Simulation summary

Crystal & Space group & Functional & Result \\
\hline
Sn2(SO4)F2·H2O & P21/c & r²SCAN+rVV10 & ΔE$_{hull}$ 81 meV per atom; E$_{coh}$ per atom 4.20 eV atom⁻¹; crystal density 4.14 g cm⁻³; SOC-corrected formation energy -1.641 eV atom⁻¹ \\
Ba$_{2}$SiSe$_{5}$ & Cm & r2SCAN meta-GGA & refractive index with the optical electric field at polar angle 69° from the z-axis and azimuthal angle 180° from the x-axis 2.313; refractive index n$_{b}$ (E ∥ b) 2.380; refractive index with the optical electric field at polar angle 21° from the z-axis and azimuthal angle 0° from the x-axis 2.420 \\